According to r2SCAN+D3(BJ), GeSiP<sub>2</sub>Cl<sub>2</sub> (Pmm2, no. 25) has a unit cell volume of 141.6 Å³, a number of atoms in the cell of 6 and a volume per atom of 23.59 Å³.
At the PET-OMat-S (machine-learned potential) level, La<sub>3</sub>Mn<sub>2</sub>N<sub>5</sub> (Immm, no. 71) (remark: not the ground state) shows a unit cell volume of 286.2 Å³, a number of formula units Z of 2 and a volume per atom of 14.31 Å³.
According to r2SCAN, AgTi<sub>7</sub> (Fm-3m, no. 225) has a unit cell volume of 552.5 Å³ and a number of formula units Z of 4.
At the HSE06 level, FeRu<sub>3</sub>Al<sub>12</sub> (Amm2, no. 38) shows a unit cell volume (Z = 2) of 531.3 Å³.
According to r2SCAN+rVV10, Bi<sub>3</sub>InTe<sub>6</sub> (P2/m, no. 10) has a unit cell volume (80 atoms) of 2822 Å³.
According to Stillinger-Weber (force field), Zn<sub>5</sub>S<sub>2</sub>Te<sub>3</sub> (Imm2, no. 44) has a unit cell volume of 497.1 Å³ and a number of atoms in the cell of 20.
According to GFN1-xTB (tight binding), rock-salt VN has a unit cell volume of 66.63 Å³, a number of atoms in the cell of 8 and a volume per atom of 8.329 Å³.
At the HSEsol level, In<sub>2</sub>Ga<sub>3</sub>Sb<sub>2</sub>As<sub>3</sub> (Imm2, no. 44) shows a unit cell volume of 533.0 Å³ and a number of formula units Z of 2.